Computed values

Within DFT (r2SCAN), oxygen at an interstitial site in hexagonal Zr10Si3Sb3 (P-62m, #189) is found to have a change of the cell's net moment with one O atom added of 0.00 μB.